r2SCAN run on lead vanadium oxide (Pb5V3O12) (P6_3/m, hexagonal) finished: unit cell volume = 652.8 Å³, number of atoms in the cell = 40
r2SCAN run on MoRe2AlSi (I4mm) finished: unit cell volume = 141.4 Å³, number of atoms in the cell = 10
revTPSS run on Heusler-type Mn3Si finished: unit cell volume (Z = 4) = 174.6 Å³
r2SCAN run on intermetallic BaZnIn6 (P4/mmm, tetragonal) finished: unit cell volume (Z = 1) = 221.3 Å³
PBEsol run on As2RuFeO6 (R3m, rhombohedral) (remark: doubtful) finished: unit cell volume (hexagonal axes) = 386.6 Å³, number of atoms in the cell = 30, volume per atom = 12.89 Å³
r²SCAN+rVV10 run on thallium silver titanium telluride (TlAgTiTe3) (P2_1/m, monoclinic) finished: unit cell volume = 335.3 Å³, number of formula units Z = 2, volume per atom = 27.94 Å³
HSE06 run on K4H2O (R-3m, rhombohedral) finished: unit cell volume (hexagonal axes) = 519.3 Å³, number of formula units Z = 3
HSE06 run on intermetallic Mg4PdCu2 (R-3m, rhombohedral) finished: unit cell volume (hexagonal axes, Z = 3) = 370.5 Å³, volume per atom = 17.64 Å³
LDA run on intermetallic MnCo3 (Pm-3m, cubic) finished: unit cell volume = 39.16 Å³, number of atoms in the cell = 4, volume per atom = 9.789 Å³
r²SCAN0 run on cesium yttrium oxide (CsYO2) (P6_3/mmc, hexagonal) finished: unit cell volume = 145.8 Å³, number of formula units Z = 2
PBEsol run on Na4Se5S (Cm, monoclinic) finished: unit cell volume = 468.6 Å³, number of formula units Z = 2
Stillinger-Weber (force field) run on Cd5S2SeTe2 (I-4m2, tetragonal) finished: unit cell volume (20 atoms) = 576.8 Å³
r²SCAN+rVV10 run on Hf2InS (R3m) finished: unit cell volume (hexagonal axes, Z = 3) = 235.8 Å³, volume per atom = 19.65 Å³
MS2 run on ordered Al0.25Ga0.75N (Pm-3m, cubic) finished: unit cell volume = 74.04 Å³, number of atoms in the cell = 8, volume per atom = 9.255 Å³
r2SCAN run on Ni4Si (I4/m) finished: unit cell volume = 104.2 Å³, number of atoms in the cell = 10
PBEsol run on calcium indium antimonide (Ca4InSb) (P4/mmm, tetragonal) finished: unit cell volume (6 atoms) = 208.0 Å³